Computed values

Mo3S2Se4 (No. 164); optB86b-vdW; cell volume per atom: 19.4 Å³ per atom
MoCr4Ir (No. 216); r²SCAN; compression modulus: 256 GPa
K2(HCO3)F·H2O (P21/m); r²SCAN; rate of change of the top mode's frequency with pressure: -0.4 cm-1/GPa; Grüneisen parameter γi of the highest-wavenumber mode: 0.00; minimum Grüneisen coefficient of vibrational modes with wavenumbers of at least 50 cm-1: -0.9; K0: 27 GPa
Sn3Ge5 (No. 8), +1% biaxial strain in the (001) plane; HSE; cell volume per atom: 27.7 Å³ per atom
ScIn(AsO4)2 (I-4m2), (110) surface, ending in 2 O over ScAs, from the bulk band edges; r²SCAN; CBM depth below vacuum: 5.01 eV
L12 AuPd3; AM05; lowest zone-center optical phonon frequency (negative if imaginary): 130.5 cm^-1
PbSbO2Br (No. 63); r²SCAN; size of the Br NMR quadrupolar coupling CQ: 26.0 MHz; highest-frequency Br NQR line: 13.7 MHz
Co6Al2BC (R-3m); HLE17; net magnetization: 0.50 μB/atom
ReTe2 (P-1), sheet, 2 layers; rVV10; cleavage energy: 0.44 J/m²
YScO3 (No. 185); r2SCAN shifted to the HSE06 gap; refractive index at 589 nm (E ⊥ c): 1.94; real part of the refractive index for E ∥ c at 589 nm: 1.98
Ti3Si (No. 82); r²SCAN; ħω_p: 1.49 eV; Fermi velocity vF (rms): 1.26 ×10⁵ m/s; product of resistivity and mean free path: 30.5 ×10⁻¹⁶ Ω m²; minimum plasma frequency: 1.31 eV; maximum plasma energy ħω_p: 1.79 eV; electrical resistivity times electron mean free path (ρ·λ) for transport along the best axis: 21.2 ×10⁻¹⁶ Ω m²
RuRh2(001) slab (No. 139), 5.7 Å film; HSE; near-Fermi-level density of states (DOS, window half-width ≈ 0.2 eV): 0.838 states/eV per atom
Ho5Pt3 (P63/mcm); r²SCAN; mean net atomic charge of Ho from Bader analysis: 1.35 e; mean net atomic charge of Pt from Bader analysis: -2.21 e
CsEr2Ag3Te5 (No. 63); r2SCAN+rVV10; electron effective mass along the a axis: 0.23 m_0; electron mass parallel to the c-axis: 1.7 m_0; electron effective mass along b: 2.5 m_0
C12H12Cl4CuN2 (P-1); r2SCAN+rVV10 shifted to the HSE06 gap; theoretical onset–gap separation (E_onset − E_gap): 0.03 eV; direct absorption onset at α = 10 μm⁻¹: 3.37 eV; direct contribution to the absorption coefficient at 589 nm: 0.00 per μm; theoretical maximum power conversion efficiency of a 0.5 μm thick solar cell from direct absorption: 6.5 %
Ba3InO(100) slab (No. 221); r²SCAN; specific surface energy: 0.47 J/m²